First-principles data

Within r2SCAN+rVV10 and r2SCAN, In4P4SZn (space group R3m) is found to have a largest shear thickness coupling k2 of 0.0 %, a largest clamped film e31f of 0.04 C/m² and a largest harvesting figure of 0.01 GPa. MnTiSnO6 (space group P42nm) was studied in r2SCAN+U and HSE06, where its largest shear thickness coupling k2 equals 0.1 %, its largest clamped film e31f equals 0.17 C/m² and its largest harvesting figure equals 0.14 GPa. sulvanite-type copper tantalum sulfide (space group P-43m) was studied in r2SCAN, where its largest shear thickness coupling k2 equals 0.9 %, its largest clamped film e31f equals 0.13 C/m² and its largest harvesting figure equals 0.3 GPa. MoSe6Te2W3 (space group P-6m2) was studied in r2SCAN+rVV10 and r2SCAN, where its largest shear thickness coupling k2 equals 0.1 %, its largest clamped film e31f equals 0.11 C/m² and its largest harvesting figure equals 0.08 GPa.